Calculated properties

According to r2SCAN+rVV10, BaIrAuSb₂ in P4/nmm, #129 has a Fermi-level density of states of 0.37 per eV per atom.
At the r2SCAN level, Ca₃Rh₂P₃ in Cmcm, #63 shows a Fermi-level density of states of 0.35 per eV per atom.
According to r2SCAN, Ba₂PdGa₄Ge₃ in P4̄m2, #115 has a Fermi-level density of states of 0.32 per eV per atom.
According to r2SCAN, AgInGaSn in Pmm2, #25 has a Fermi-level density of states of 0.34 per eV per atom.
According to r2SCAN+rVV10, AgMnTe₄ in C2/m, #12 has a Fermi-level density of states of 0.38 per eV per atom.
At the r2SCAN+rVV10 level, LaRuSb₂ in P4/nmm, #129 shows a Fermi-level density of states of 0.43 per eV per atom.
According to r2SCAN+rVV10, Sr₂La₄Bi₃O₂ in I4/mmm, #139 has a Fermi-level density of states of 0.30 per eV per atom.
At the r2SCAN level, Li₄MnNp₃Se₈ in R3̄m, #166 shows a Fermi-level density of states of 0.17 per eV per atom.
At the r2SCAN+rVV10 level, RbRhAs in P4/nmm, #129 shows a Fermi-level density of states of 0.55 per eV per atom.
According to r2SCAN, La2Ir4GaGe3 in P-4m2 has a Fermi-level density of states of 0.60 per eV per atom.
At the r2SCAN level, TaRu₃P₂ in Pmc2₁, #26 shows a Fermi-level density of states of 0.54 per eV per atom.
According to r2SCAN, NiPtAu₂Sn₆ in P2₁/c, #14 has a Fermi-level density of states of 0.36 per eV per atom.
According to r2SCAN, Y₂TaPt₄Si₃ in P4̄m2, #115 has a Fermi-level density of states of 0.49 per eV per atom.
According to r2SCAN, CrMn₅Co₂ in I4/mmm, #139 has a Fermi-level density of states of 0.38 per eV per atom.
According to r2SCAN, TaMn2Pt3 in P4/mmm has a Fermi-level density of states of 0.23 per eV per atom.
At the r2SCAN level, Gd₂Ir₃Al₉ in Cmcm, #63 shows a Fermi-level density of states of 0.31 per eV per atom.
At the r2SCAN level, Ti6Fe5Ir in Immm shows a Fermi-level density of states of 0.45 per eV per atom.
According to r2SCAN, Y₂CSb in R3̄m, #166 has a Fermi-level density of states of 0.26 per eV per atom.
According to r2SCAN, Nb₂FePt in P4/mmm, #123 has a Fermi-level density of states of 0.66 per eV per atom.
According to r2SCAN, Hf₂Al₃Ge₂ in C2/m, #12 has a Fermi-level density of states of 0.37 per eV per atom.
According to r2SCAN+rVV10, EuCdBi₂ in I4/mmm, #139 has a Fermi-level density of states of 0.42 per eV per atom.
At the r2SCAN level, Ni₃Rh in C2/m, #12 shows a Fermi-level density of states of 1.02 per eV per atom.
At the r2SCAN level, Y₂Sc₂C₂N in C2/m, #12 shows a Fermi-level density of states of 0.091 per eV per atom.
At the r2SCAN level, Pd3Ag4Au4 in Immm shows a Fermi-level density of states of 0.28 per eV per atom.
According to r2SCAN, Ti₄Mo₃Pd in Pmmm, #47 has a Fermi-level density of states of 1.05 per eV per atom.
According to r2SCAN, Ti₂TaNb₂B₆ in Cmmm, #65 has a Fermi-level density of states of 0.19 per eV per atom.
According to r2SCAN, Ba₂NiCuZn₆ in Fm3̄m, #225 has a Fermi-level density of states of 0.57 per eV per atom.
At the r2SCAN level, Y₂Rh₂Au in P4/mbm, #127 shows a Fermi-level density of states of 0.55 per eV per atom.
At the r2SCAN+rVV10 level, AgTe₂Se in I4mm, #107 shows a Fermi-level density of states of 0.28 per eV per atom.
At the r2SCAN+rVV10 level, AuSn3P in P21/m shows a Fermi-level density of states of 0.29 per eV per atom.
According to r2SCAN, MgIn₃Sn₃ in R3̄, #148 has a Fermi-level density of states of 0.48 per eV per atom.
According to r2SCAN, CaRhCuSi₂ in I4̄m2, #119 has a Fermi-level density of states of 0.49 per eV per atom.